crystal  symmetry  theory  remark  result
monoclinic Ag2Ga2Se3S  C2, #5  r2SCAN + SOC  The undoped crystal's own electrons and holes change the coefficient by 10 μV/K or more up to 10¹⁸ per cm³ at 900 K, and the second set's often at heavier doping and lower temperature too. Those values hang on the gap, and on giving electrons and holes the same relaxation time. r2SCAN usually makes a gap too narrow. HSE06 gives these bands a gap of 1.61 eV  undoped carriers of each sign (600 K) 7.5e+14 per cm³; undoped carriers of each sign (900 K) 5.4e+16 per cm³
monoclinic BaLa2IrO6(O2)  P2/m, #10  r2SCAN  -  elastic constant (C11) 186 GPa; elastic constant (C12) 80.1 GPa; elastic constant (C13) 84.4 GPa; elastic constant (C22) 254 GPa; elastic constant (C23) 72.7 GPa; elastic constant (C33) 180 GPa